{"formula": "B1 Cs1 Ga1 H1 O9 P2", "sg": "P21/c", "xc": "r2SCAN meta-GGA", "hole mass (along c) [m_e]": 4.2, "hole mass (along b) [m_e]": 38}